First-principles data

r2SCAN+rVV10 predicts that AmIBr (No. 62) has a main component V_zz of the EFG tensor at I of -8.61 ×10²¹ V/m², a η_Q(I) of 0.02, an I quadrupolar coupling magnitude of 143 MHz, a highest nuclear quadrupole resonance frequency of iodine of 43.0 MHz, a main component V_zz of the EFG tensor at Br of 5.71 ×10²¹ V/m² and a η_Q(Br) of 0.22.
r2SCAN meta-GGA gives Ba3Ga3NbSi2O14 (P321) a specific heat c_v at 298 K of 0.425 J/g·K.
r2SCAN+rVV10 predicts that Sb4Se3 (No. 166) has a cell volume per atom of 28.4 Å3/atom.
r2SCAN+rVV10 gives Y3Al5O12(110) grown on PbS(110) a closest atomic contact across the interface of 2.18 Å.
r2SCAN+D3(BJ) gives an ultrathin sheet of La2GeI2 (No. 164) (3-layer slab) a theoretical bandgap of 0.60 eV.
r2SCAN meta-GGA predicts that PrNi2Ga3 (No. 63) has an enthalpy of formation of -0.60 eV per atom.
r2SCAN+rVV10 gives Ti2N(110) grown on Ni3Sn4(20-1) an interfacial work of separation of 3.72 J/m², a closest atomic contact across the interface of 2.38 Å and a contact potential difference Φ(Ti2N) − Φ(Ni3Sn4) of -1.02 eV.
HSEsol gives B2 CsBr a cell volume per atom of 38.4 Å3/atom.
r2SCAN meta-GGA gives Sc2PdGa8 (No. 123) a main component V_zz of the EFG tensor at Sc of -0.44 ×10²¹ V/m², a η_Q(Sc) of 0.00, a Sc quadrupolar coupling magnitude of 2.35 MHz and a highest nuclear quadrupole resonance frequency of scandium of 0.504 MHz.
r2SCAN meta-GGA gives CaAu3Al7 (No. 167) an ω_max of 355 1/cm, an average phonon frequency of 198 1/cm, a T_D derived from the average phonon frequency of 379 K, a largest gap in the vibrational density of states (VDOS) of 15 1/cm, a zero-point energy of 36.7 meV atom⁻¹ and a specific heat c_v at 298 K of 0.307 J/g·K.
r2SCAN+rVV10 predicts that non-crystalline (ZnO)0.7(ZrO2)0.3 (remark: a learned potential made the glass; this method failed its lab check; its conductivities tend to be low) has an Allen-Feldman thermal conductivity at 100 K of 0.497 W m-1 K-1, an Allen-Feldman thermal conductivity at 150 K of 0.661 W m-1 K-1, an Allen-Feldman thermal conductivity at 200 K of 0.771 W m-1 K-1, an Allen-Feldman thermal conductivity at 250 K of 0.845 W m-1 K-1, an Allen-Feldman thermal conductivity at 400 K of 0.956 W m-1 K-1 and an Allen-Feldman thermal conductivity at 500 K of 0.989 W m-1 K-1.
r2SCAN meta-GGA predicts that BaNb2O6 (Pmma) has a Δa/a_0 in percent at a ΔV/V_0 of 1% of 0.48, a per cent change in b-axis length for a unit-cell volume change of 1 per cent of 0.22 and a percentage lattice strain Δc/c at 1% volume dilatation of 0.30.